DFT (LDA) run on Ge5Sn in No. 189 finished: cell volume (Z = 2) = 281.8 Å³, volume per atom = 23.48 Å³
DFT (r2SCAN) run on Ti4Au4Al3Tl in P-43m finished: cell volume (Z = 1) = 231.3 Å³, volume per atom = 19.27 Å³
r²SCAN+rVV10 run on C5H6O7U in No. 4 finished: cell volume = 801.8 Å³, number of formula units Z = 4, volume per atom = 10.55 Å³
hybrid DFT (HSE06) run on Zr2WC2 in R3m finished: cell volume (hexagonal axes, 15 atoms) = 206.7 Å³